Task: estimate the r²SCAN result for AlGa3Ba [I4mm].
Answer: energy above the hull (EAH) 18 meV atom⁻¹, cohesive energy E_c 3.28 eV/atom, DOS at E_F 0.26 per eV per atom, γ_bare 3.10 mJ/(mol K²) and calculated density 5.47 g cm⁻³

Q: What does r²SCAN give for Sr3Au2Ga9 [Immm]?
A: The energy above the hull (EAH) is 92 meV atom⁻¹, the cohesive energy E_c is 3.18 eV/atom, the DOS at E_F is 0.30 per eV per atom, the γ_bare is 9.9 mJ/(mol K²), the calculated density is 7.33 g cm⁻³ and the energy of formation including the spin-orbit interaction is -0.485 eV/atom.

Task: estimate the r²SCAN result for Fe2RbS3 [Cmcm].
Answer: constant-volume heat capacity at 50 K 48.0 J/(mol K), constant-volume heat capacity at 100 K 84.6 J/(mol K), constant-volume heat capacity at 200 K 122.4 J/(mol K), constant-volume heat capacity at 298 K 135.6 J/(mol K), constant-volume heat capacity at 600 K 145.8 J/(mol K) and constant-volume heat capacity at 1000 K 148.2 J/(mol K)

Q: What does r²SCAN give for SnAl2Zr5 [I4/mcm]?
A: The energy above the hull (EAH) is 50 meV atom⁻¹, the cohesive energy E_c is 5.33 eV/atom, the DOS at E_F is 0.72 per eV per atom, the γ_bare is 13.68 mJ/(mol K²), the calculated density is 6.08 g cm⁻³ and the energy of formation including the spin-orbit interaction is -0.473 eV/atom.

Q: What does PBEsol+DMFT give for Pt2PdTe3Se3 [R3]?
A: The γ_el is 9.261 mJ/(mol K²).

Q: What does r²SCAN give for Ga12PtY4 [Im-3m]?
A: The constant-volume heat capacity at 50 K is 144 J/(mol K), the constant-volume heat capacity at 100 K is 301 J/(mol K), the constant-volume heat capacity at 200 K is 386 J/(mol K), the constant-volume heat capacity at 298 K is 406 J/(mol K), the constant-volume heat capacity at 600 K is 420 J/(mol K) and the constant-volume heat capacity at 1000 K is 422 J/(mol K).

Task: estimate the PBEsol+DMFT result for Al5NiPt2Co2 [Amm2] (+2.4% uniaxial strain along [010]).
Answer: γ_el 14.33 mJ/(mol K²)

Q: What does r²SCAN give for MoMn2GeN [P4/mmm]?
A: The energy above the hull (EAH) is 114 meV atom⁻¹, the cohesive energy E_c is 4.42 eV/atom, the DOS at E_F is 0.55 per eV per atom, the γ_bare is 6.55 mJ/(mol K²) and the calculated density is 7.68 g cm⁻³.

Q: What does r²SCAN+rVV10 give for amorphous TiO2-Bi2O3 (32.5 mol% Bi2O3, balance TiO2) (remark: a learned potential made the glass)?
A: The S_vib(300 K) is 2.75 k_B per atom and the energy of zero-point motion is 62.4 meV atom⁻¹.

Task: estimate the r²SCAN result for Th2PON [P3m1].
Answer: constant-volume heat capacity at 50 K 24.5 J/(mol K), constant-volume heat capacity at 100 K 56.5 J/(mol K), constant-volume heat capacity at 200 K 93.0 J/(mol K), constant-volume heat capacity at 298 K 107.5 J/(mol K), constant-volume heat capacity at 600 K 120.0 J/(mol K) and constant-volume heat capacity at 1000 K 123.0 J/(mol K)

Task: estimate the r²SCAN result for amorphous Zr63Ti27Al10 (remark: a learned potential made the glass).
Answer: electronic density of states at the Fermi energy 1.1 per eV per atom and unrenormalized Sommerfeld coefficient γ 3.1 ×10⁻⁴ k_B/K per atom

Q: What does r²SCAN give for FeCo2Ge [P4/mmm]?
A: The energy above the hull (EAH) is 50 meV atom⁻¹, the cohesive energy E_c is 4.65 eV/atom, the DOS at E_F is 0.24 per eV per atom, the γ_bare is 2.24 mJ/(mol K²) and the calculated density is 8.77 g cm⁻³.

Q: What does PBEsol+DMFT give for vanadium digermanide (VGe2) [P6_222] (+3.6% biaxial strain in the (11-20) plane)?
A: The γ_el is 9.357 mJ/(mol K²).

Task: estimate the r²SCAN result for ScZr2Sb [Cmcm].
Answer: energy above the hull (EAH) 0.0 meV atom⁻¹, cohesive energy E_c 5.12 eV/atom, DOS at E_F 0.89 per eV per atom, γ_bare 8.40 mJ/(mol K²), calculated density 6.17 g cm⁻³ and energy of formation including the spin-orbit interaction -0.631 eV/atom

Q: What does r²SCAN give for InAu [Cmcm]?
A: The energy above the hull (EAH) is 8 meV atom⁻¹, the cohesive energy E_c is 3.18 eV/atom, the DOS at E_F is 0.28 per eV per atom, the γ_bare is 1.32 mJ/(mol K²), the calculated density is 12.31 g cm⁻³ and the energy of formation including the spin-orbit interaction is -0.276 eV/atom.
Experiment gives InAu (phase not stated) a formation enthalpy of -10.8 kcal/mol (298.15 K).

Task: estimate the r²SCAN result for Pd7Se4 [P2_12_12].
Answer: constant-volume heat capacity at 50 K 101 J/(mol K), constant-volume heat capacity at 100 K 195 J/(mol K), constant-volume heat capacity at 200 K 250 J/(mol K), constant-volume heat capacity at 298 K 263 J/(mol K), constant-volume heat capacity at 600 K 272 J/(mol K) and constant-volume heat capacity at 1000 K 273 J/(mol K)

Q: What does r²SCAN give for Sc3Mg5 [Im-3m]?
A: The energy above the hull (EAH) is 1 meV atom⁻¹, the cohesive energy E_c is 2.61 eV/atom, the DOS at E_F is 0.67 per eV per atom, the γ_bare is 12.64 mJ/(mol K²) and the calculated density is 2.30 g cm⁻³.

Task: estimate the PBEsol+DMFT result for CuIrTi6 [Pm-3].
Answer: γ_el 38.936 mJ/(mol K²)

Task: estimate the r²SCAN+rVV10 result for TaCoSe2 [P2_1/c].
Answer: energy above the hull (EAH) 137 meV atom⁻¹, cohesive energy E_c 5.25 eV/atom, DOS at E_F 0.10 per eV per atom, γ_bare 0.96 mJ/(mol K²), calculated density 8.50 g cm⁻³ and energy of formation including the spin-orbit interaction -0.566 eV/atom

Task: estimate the r²SCAN result for Ga4RuNi2La [R-3m].
Answer: energy above the hull (EAH) 67 meV atom⁻¹, cohesive energy E_c 4.35 eV/atom, DOS at E_F 0.48 per eV per atom, γ_bare 9.12 mJ/(mol K²) and calculated density 7.97 g cm⁻³

Task: estimate the r²SCAN result for V4TaSb4 [I4/m].
Answer: energy above the hull (EAH) 37 meV atom⁻¹, cohesive energy E_c 4.32 eV/atom, DOS at E_F 0.41 per eV per atom, γ_bare 8.64 mJ/(mol K²), calculated density 8.06 g cm⁻³ and energy of formation including the spin-orbit interaction -0.224 eV/atom

Task: estimate the r²SCAN result for Sr3Rh4Ga4 [I-43m].
Answer: energy above the hull (EAH) 29 meV atom⁻¹, cohesive energy E_c 4.20 eV/atom, DOS at E_F 0.45 per eV per atom, γ_bare 11.7 mJ/(mol K²) and calculated density 6.82 g cm⁻³

Q: What does r²SCAN give for Ca3PdN [Pmma]?
A: The energy above the hull (EAH) is 115 meV atom⁻¹, the cohesive energy E_c is 3.72 eV/atom, the DOS at E_F is 0.29 per eV per atom, the γ_bare is 3.40 mJ/(mol K²) and the calculated density is 3.65 g cm⁻³.

Task: estimate the r²SCAN, harmonic, at constant volume result for ordered Mg0.8Zn0.2S [R3m].
Answer: constant-volume heat capacity at 298 K (r2SCAN, harmonic approximation) 43.8 J/(mol K)

Q: What does r²SCAN give for Pd2Gd3 [P2_1/c]?
A: The energy above the hull (EAH) is 35 meV atom⁻¹, the DOS at E_F is 0.71 per eV per atom, the γ_bare is 8.35 mJ/(mol K²) and the calculated density is 9.27 g cm⁻³.

Task: estimate the r²SCAN result for Ga3SmK3B12S12I [P6_322].
Answer: constant-volume heat capacity at 50 K 160 J/(mol K), constant-volume heat capacity at 100 K 288 J/(mol K), constant-volume heat capacity at 200 K 461 J/(mol K), constant-volume heat capacity at 298 K 570 J/(mol K), constant-volume heat capacity at 600 K 714 J/(mol K) and constant-volume heat capacity at 1000 K 765 J/(mol K)

Task: estimate the r²SCAN result for AlPS2Se2 [P1].
Answer: wavenumber of the lowest-lying optical phonon at the Brillouin zone centre (negative if imaginary) 76.50 cm^-1, mean linear thermal expansivity at 300 K 11.24 ppm/°C, average Grüneisen parameter at 300 K 0.548, isobaric heat capacity at 300 K 129.90 J/(mol K) and S at 298.15 K 171.78 J/(mol K)

Q: What does PBEsol+DMFT give for CaFeSi2 [Cmcm] (at 2.5 GPa)?
A: The γ_el is 12.004 mJ/(mol K²).

Q: What does PBEsol+DMFT give for Al4NiY2Ge2 [I4/mmm] (-3.6% biaxial strain in the (110) plane)?
A: The γ_el is 8.307 mJ/(mol K²).

Q: What does PBEsol+DMFT give for MgNi2AuN [P4/mmm]?
A: The γ_el is 11.495 mJ/(mol K²).

Q: What does r²SCAN give for UMn2Si2 [I4/mmm]?
A: The energy above the hull (EAH) is 0.0 meV atom⁻¹, the cohesive energy E_c is 4.73 eV/atom, the DOS at E_F is 0.38 per eV per atom, the γ_bare is 4.50 mJ/(mol K²), the calculated density is 8.07 g cm⁻³ and the energy of formation including the spin-orbit interaction is -0.483 eV/atom.

Task: estimate the r²SCAN result for Pd6Sr2As3 [P-62m].
Answer: energy above the hull (EAH) 11 meV atom⁻¹, cohesive energy E_c 4.11 eV/atom, DOS at E_F 0.23 per eV per atom, γ_bare 5.9 mJ/(mol K²) and calculated density 8.06 g cm⁻³